Simulation summary

r²SCAN+rVV10 predicts that FrCl₄F (C2/m) has a hole eff. mass (10° from [101]) of 1.7 m_0, a hole eff. mass (b direction) of 17 m_0 and a hole eff. mass (9° from [10−1]) of 23 m_0. DFT (r2SCAN) gives the (001) surface of Na2Gd2Ti3O10 (I4/mmm) (ending in Na over O, from the bulk band edges) a surface electron affinity (EA) of 2.4 eV.